DFT results

perovskite GdScO3(001) on a cubic RbCl(110) substrate
functional: r²SCAN+rVV10 with HSE06 band edges
remark: 4f levels left out
valence band step from the substrate to the film: 1.79 eV
conduction band step from the substrate to the film: 1.78 eV

tetragonal HfO2(100) on a rhombohedral ZnTiO3(10-14) substrate
functional: r²SCAN+rVV10 with HSE06 band edges
valence band step from the substrate to the film: 0.39 eV
conduction band step from the substrate to the film: 1.93 eV

cubic Dy2O3(110) on a cubic Y2O3(110) substrate
functional: r²SCAN+rVV10 with HSE06 band edges
remark: 4f levels left out
valence band step from the substrate to the film: 0.13 eV
conduction band step from the substrate to the film: -0.06 eV

cubic C(100) on a ferroelectric orthorhombic ZrO2(100) substrate
functional: r²SCAN+rVV10 with HSE06 band edges
valence band step from the substrate to the film: 3.37 eV
conduction band step from the substrate to the film: 3.18 eV

P-3m1 MgBr2(0001) on Pm-3m PbTiO3(100)
functional: r²SCAN+rVV10 with HSE06 band edges
valence band step from the substrate to the film: -1.65 eV
conduction band step from the substrate to the film: 1.10 eV

P212121 GeF2(101) on R-3 MnTiO3(0001)
functional: r²SCAN+rVV10 with HSE06 band edges
valence band step from the substrate to the film: -0.74 eV
conduction band step from the substrate to the film: 1.04 eV

orthorhombic CaTiO3(100) on a monoclinic InTaO4(110) substrate
functional: r²SCAN+rVV10 with HSE06 band edges
valence band step from the substrate to the film: 0.475 eV
conduction band step from the substrate to the film: -0.958 eV

4H SiC(11-20) on a hexagonal CdSe(11-20) substrate
functional: r²SCAN+rVV10 with HSE06 band edges
valence band step from the substrate to the film: -0.45 eV
conduction band step from the substrate to the film: 1.23 eV

trigonal Li2CeP2(0001) on a cubic InP(111)A substrate, coincidence cell 2
functional: r²SCAN+rVV10 with HSE06 band edges
valence band step from the substrate to the film: -0.572 eV
conduction band step from the substrate to the film: -0.518 eV

rock-salt NiO(100) on a tetragonal CsN3(112) substrate
functional: r²SCAN+rVV10 with HSE06 band edges
valence band step from the substrate to the film: 1.17 eV
conduction band step from the substrate to the film: 0.391 eV

I4/m Ga2Te5(100) on P-3m1 CaMg2Sb2(0001)
functional: r²SCAN+rVV10 with HSE06 band edges
valence band step from the substrate to the film: -1.49 eV
conduction band step from the substrate to the film: -1.17 eV

orthorhombic Na2PtO2(010) on a trigonal ZrS2(0001) substrate
functional: r²SCAN+rVV10 with HSE06 band edges
valence band step from the substrate to the film: 0.622 eV
conduction band step from the substrate to the film: 2.14 eV

hexagonal Al5C3N(0001) on a cubic GeTe(111) substrate, coincidence cell 2
functional: r²SCAN+rVV10 with HSE06 band edges
valence band step from the substrate to the film: -0.434 eV
conduction band step from the substrate to the film: 1.59 eV

stannite Cu2CdGeTe4(001) on a cubic ZnGa2O4(100) substrate
functional: r²SCAN+rVV10 with HSE06 band edges
valence band step from the substrate to the film: 3.25 eV
conduction band step from the substrate to the film: -0.64 eV

I41/amd TiO2(112) on Pnma CaSnO3(010)
functional: r²SCAN+rVV10 with HSE06 band edges
valence band step from the substrate to the film: 0.248 eV
conduction band step from the substrate to the film: -0.368 eV

P212121 Ag2GeO3(001) on P3221 SiO2(01-11), fit 2
functional: r²SCAN+rVV10 with HSE06 band edges
valence band step from the substrate to the film: 2.76 eV
conduction band step from the substrate to the film: -3.87 eV